We ran HSE06 + spin-orbit coupling on electrons in MgZr(SO4)3 (No. 161) and found that its Seebeck coefficient at 900 K (doping 1e+18 per cm³) is -783 μV/K, its Seebeck coefficient at 900 K (doping 1e+19 per cm³) is -584 μV/K, its Seebeck coefficient at 900 K (doping 1e+20 per cm³) is -385 μV/K and its Seebeck coefficient at 900 K (doping 1e+21 per cm³) is -184 μV/K. We ran HSE06 + spin-orbit coupling on electrons in κ-AlF3 and found that its Seebeck coefficient at 900 K (doping 1e+18 per cm³) is -562 μV/K, its Seebeck coefficient at 900 K (doping 1e+19 per cm³) is -365 μV/K and its Seebeck coefficient at 900 K (doping 1e+20 per cm³) is -180 μV/K. We ran r²SCAN with HSE06 band edges on the V3B2–β-Ga2O3(001) interface (remark: this method failed its lab check) and found that its electron barrier is 0.03 eV and its hole barrier is 4.16 eV. We ran r²SCAN+U on a random alloy of Ni0.25Mn0.75MoO4 (P2/c) and found that its mixing energy is 2.9 meV/atom, its interaction parameter is 0.093 eV per shared site, its net spin moment is 0.00 μB/atom, its density is 5.33 g/cm³ and its volume above Vegard's law is -0.2 %. We ran HSE06 hybrid DFT on Ag2ZnSiTe4 (No. 82) and found that its theoretical band gap is 1.56 eV. We ran GGA-PBEsol on the (100) surface of Cs2MoOBr5 (No. 107) (11.2 Å film) and found that its largest spin moment on one atom is 0.436 μB. We ran r2SCAN meta-GGA on EuPaP2 (No. 166) and found that its interband ε2 (3 eV) is 9.9 and its interband ε2 (5 eV) is 6.3. When Ge5S18 (No. 3) is calculated with DD-RSH-CAM with spin-orbit coupling, the theoretical band gap is 3.46 eV. When the β-(AlxGa1−x)2O3 (x = 0.125)/β-AlGaO3 heterojunction grown on β-Al1.25Ga0.75O3(001) is calculated with a dielectric-dependent hybrid + spin-orbit coupling (remark: this method failed a lab check: barrier for holes), the hole barrier from the first layer into the second is 0.109 eV. We ran r²SCAN and HSE06 on K2Na2Gd4Nb2O13 (No. 15) and found that its static permittivity is 12.6. We ran vdW-DF-cx on Zn2GaAl2 (No. 139) and found that its density of states within about 0.2 eV of the Fermi level is 0.316 states/eV per atom. We ran r²SCAN+rVV10 on BiSc3Te6 (Cm) and found that its net moment is 0.00 μB/atom. We ran GGA-PBEsol on CaMnAlIn2 (No. 123) (on the lattice of BaMnAlIn2) (remark: doubtful) and found that its density of states within about 0.2 eV of the Fermi level is 0.399 states/eV per atom and its largest spin moment on one atom is 0.000 μB. We ran HSE06 hybrid DFT on Be4Si4SbNAs6 (No. 1) and found that its theoretical band gap is 0.58 eV. We ran DFT-LDA on a sheet of Y2CI2 (No. 166) (2 layers) and found that its hole mass (harmonic mean over directions) is 0.325 m_e. We ran HSE06 + spin-orbit coupling on electrons in YAsTe (No. 62) and found that its Seebeck coefficient at 300 K (doping 1e+20 per cm³) is -9 μV/K and its Seebeck coefficient at 300 K (doping 1e+21 per cm³) is -18 μV/K. We ran r²SCAN+rVV10 on the (101) surface of Sr2PdGa10 (No. 139) (8.6 Å film) and found that its work function is 4.08 eV. We ran r²SCAN+D3 on glassy Se0.53As0.32Ga0.15 (remark: a learned potential made the glass) and found that its formation energy is -0.215 eV/atom. We ran GW (G0W0 from r²SCAN) on Ba2Cu2CoO2S2 (No. 139) and found that its quasiparticle weight at valence top is 0.71 and its quasiparticle weight at conduction bottom is 0.65. We ran r²SCAN+rVV10 on glassy Si0.55K0.3Na0.15O1.33 (remark: a learned potential made the glass) and found that its Cahill-Pohl minimum thermal conductivity at 300 K is 0.82 W/(m K), its Cahill-Pohl minimum thermal conductivity at high temperature is 0.90 W/(m K), its longitudinal speed of sound is 4.74 km/s and its transverse speed of sound is 2.71 km/s. We ran r2SCAN meta-GGA on Pd2TeSe2 (No. 11) and found that its unscreened plasma energy of free electrons is 3.46 eV, its least unscreened plasma energy over polarisations is 2.27 eV, its lowest plasmon is 16.28 eV, its plasmonic quality −ε1/ε2 at 633 nm is 0.35, its sunlight absorbed by an opaque piece is 41 % and its daylight through a 10 nm film is 29 %. When Ni3GeV4O16 (No. 12) is calculated with r²SCAN+U (remark: the magnetic order is undecided), the net moment is 0.17 μB/atom. When ramsdellite TiO2 is calculated with GGA-PBEsol, the theoretical band gap is 2.57 eV. Experimentally, TiO2 (phase not stated) has a band gap of 3.2 eV (pure). We ran r²SCAN+rVV10 on Rb2AgVSe4 (No. 70) and found that its mean on site force constant (Rb) is 28 N/m, its mean on site force constant (Ag) is 70 N/m, its mean on site force constant (V) is 312 N/m and its mean on site force constant (Se) is 113 N/m.